Y4CoRu (C2/c) | r2SCAN | Y 4d partial density of states at the Fermi level per eV per Y atom: 0.69 | Co 3d partial density of states at the Fermi level per eV per Co atom: 0.36 | Ru 4d partial density of states at the Fermi level per eV per Ru atom: 0.33
NiLaAs2 (Cmcm) | r2SCAN | La 5d partial density of states at the Fermi level per eV per La atom: 0.26 | La 4f partial density of states at the Fermi level per eV per La atom: 0.12 | Ni 3d partial density of states at the Fermi level per eV per Ni atom: 0.65 | As 4s partial density of states at the Fermi level per eV per As atom: 0.042 | As 4p partial density of states at the Fermi level per eV per As atom: 0.30